Simulation summary

r2SCAN+rVV10 with HSE06 band edges gives tetragonal InGaP<sub>2</sub>(100) [zincblende (110)] on top of tetragonal CuInS<sub>2</sub>(110) a VBO (film − the substrate) of 0.174 eV and a CBO (film − the substrate) of 0.766 eV.

HLE16 predicts that KLiPdCl<sub>6</sub> (P312, No. 149) has a calculated bandgap energy of 1.41 eV.

r2SCAN gives Sr<sub>2</sub>CuZn<sub>2</sub>P<sub>3</sub> (P6<sub>3</sub>/mmc, No. 194) a total magnetic moment per atom of 0.00 μ_B/atom.

r2SCAN with HSE06 band edges predicts that an aluminum-on-calcium antisite defect in monocalcium aluminate (CaAl<sub>2</sub>O<sub>4</sub>) (P2<sub>1</sub>/m, No. 11) (in the growth that favours it most) has an E<sub>form</sub> (E<sub>F</sub> at midgap) of 1.96 eV.

r2SCAN+U shifted to the HSE06 gap gives ZnScVO<sub>4</sub> (C2/m, No. 12) an E<sub>onset</sub> (direct absorption, α = 1/μm) of 2.94 eV, a calculated E<sub>onset</sub> − E<sub>g</sub> of 0.32 eV, an E<sub>onset</sub> (direct absorption, α = 10/μm) of 4.74 eV, an α<sub>direct</sub> at λ = 589 nm of 0.00 per μm and a maximum theoretical PV efficiency for a 0.5-micrometer-thick absorber (direct absorption only) of 3.2 %.

r2SCAN predicts that LaAuZn<sub>2</sub>Ga (Imm2, No. 44) has an avg. Bader vol. (La) of 22.8 Å^3, an avg. Bader vol. (Au) of 25.0 Å^3, an avg. Bader vol. (Zn) of 17.0 Å^3 and an avg. Bader vol. (Ga) of 18.7 Å^3.

r2SCAN+rVV10 predicts that CsAuSe2S (C2/c) has an avg. Bader vol. (Cs) of 37.1 Å^3, an avg. Bader vol. (Au) of 28.6 Å^3, an avg. Bader vol. (Se) of 29.0 Å^3 and an avg. Bader vol. (S) of 27.1 Å^3.

r2SCAN predicts that FePdPt<sub>6</sub> (P4/mmm, No. 123) has a magnetic moment at the Fe site of 3.53 Bohr magnetons and a magnetic moment at the Pd site of 0.16 Bohr magnetons.

GAM predicts that MgZnAl (F-43m) has a Debye characteristic temperature from elastic data of 328.2 K.

rVV10 gives Cu<sub>2</sub>TeI<sub>3</sub>Br<sub>3</sub> (P1, No. 1) a formation energy from the elements of -0.51 eV per atom.

PBEsol+DMFT gives a two-dimensional structure of beta-H<sub>2</sub>CoO<sub>2</sub> (1 layer) a largest local d moment surviving at long times in the paramagnet of 2.872 Bohr magnetons and an instantaneous d-shell moment (maximum over sites) of 2.894 Bohr magnetons.

HSE06 gives CsBa<sub>3</sub>I<sub>6</sub> (P2<sub>1</sub>/m, No. 11) a calculated bandgap energy of 0.55 eV.

HSE06 gives Ca2(CO3)F2 (Pbcn) a calculated bandgap energy of 7.45 eV.

r2SCAN gives MgMnHfS<sub>4</sub> (Imma, No. 74) a maximum integrated spin magnetization within an atomic sphere of 4.33 Bohr magnetons and an energy difference E<sub>non</sub>-AM − E<sub>AM</sub> between the most stable non-altermagnetic and altermagnetic orders of -9.0 meV per magnetic atom.

PET-MAD-S 1.6+D3(BJ) (machine-learned potential) gives Sn<sub>5</sub>PbAs<sub>6</sub> (Cm, No. 8) a compression modulus of 29 GPa.

r2SCAN+rVV10 predicts that Fr<sub>2</sub>Pu<sub>3</sub>S<sub>6</sub> (C2/m, No. 12) has a calculated bandgap energy of 0.00 eV.